| formula | space group | method | result |
|---|---|---|---|
| AgCo2Sn | F-43m, no. 216 | RPBE | volume of the unit cell 251.3 Å³; number of atoms in the cell 16 |
| Pb2Hg4O(NO3)6 | Fd-3m, no. 227 | DFT (r2SCAN) | cell volume V (Z = 8) 3745 Å³ |
| KCaBr3 | Cmcm | PET-OMat-S (machine-learned potential) | unit-cell volume 676.4 Å³; number of formula units Z 4 |
| La2LuAlO6 | I4/m | hybrid DFT (HSE06) | unit cell volume (Z = 2) 253.0 Å³; volume per atom 12.65 Å³ |
| Ru2CoNi | P-6m2 | PET-OMat-S (machine-learned potential) | cell volume V (Z = 1) 49.47 Å³ |
| BaCdBiSb | I4/mmm, no. 139 | DFT (r2SCAN) | unit-cell volume 536.0 Å³; number of formula units Z 4; volume per atom 33.50 Å³ |
| CsRbTe | F-43m, no. 216 | DFT (PBEsol) | volume of the unit cell 644.1 Å³; number of atoms in the cell 12; volume per atom 53.68 Å³ |
| ordered Sn0.6Ge0.4 | R3m, no. 160 | DFT (PBEsol) | volume of the unit cell (hexagonal axes) 895.1 Å³; number of atoms in the cell 30 |
| RbBiSc2O6 | R-3, no. 148 | DFT (r2SCAN) | cell volume (hexagonal axes) 547.2 Å³; number of atoms in the cell 30 |
| CoAs2 | P21/c | DFT (PBEsol) | unit cell volume 180.1 Å³; number of formula units Z 4 |
| TiNbCo10 | C2/m, no. 12 | DFT (PBEsol) | volume of the conventional unit cell (Z = 2) 266.5 Å³ |
| YScAl4 | F-43m, no. 216 | PET-OMat-S (machine-learned potential) | volume of the unit cell (24 atoms) 463.3 Å³ |
| PtCu2Al | F-43m, no. 216 | DFT (PBEsol) | unit-cell volume (Z = 4) 207.5 Å³; volume per atom 12.97 Å³ |
| SrB6 | Pm-3m | DFT (PBEsol) | volume of the unit cell 72.79 Å³; number of atoms in the cell 7 |
| Nb2InB2 | Cmmm, no. 65 | DFT (PBEsol) | unit cell volume 134.9 Å³; number of atoms in the cell 10; volume per atom 13.49 Å³ |
| BaMgNa2V2O8 | P-3, no. 147 | DFT (r2SCAN) | unit cell volume 186.1 Å³; number of atoms in the cell 14 |
| Y2UAs3 | I4/mmm, no. 139 | DFT (r2SCAN) | unit-cell volume (12 atoms) 299.4 Å³ |
| Co3Fe | Pm-3m, no. 221 | PW91 | volume of the conventional unit cell 44.57 Å³; number of atoms in the cell 4; volume per atom 11.14 Å³ |
| Ba4SbI2Cl3 | Cm, no. 8 | DFT (PBEsol) | cell volume 844.0 Å³; number of atoms in the cell 20 |
| AgScSnO4 | I-4, no. 82 | hybrid DFT (HSE06) | volume of the conventional unit cell 255.9 Å³; number of atoms in the cell 14 |
| Ca3BiNbO7 | I4mm | DFT (PBE) | volume of the conventional unit cell (24 atoms) 415.7 Å³; volume per atom 17.32 Å³ |
| Si2O3Br2 | I4_1, no. 80 | r²SCAN+rVV10 | unit cell volume (Z = 4) 562.5 Å³ |
| CaGeSi | Imma | DFT (PBEsol) | cell volume (Z = 4) 231.8 Å³; volume per atom 19.32 Å³ |
| CsCuTe | P2_13, no. 198 | r²SCAN+rVV10 | unit-cell volume 383.9 Å³; number of atoms in the cell 12 |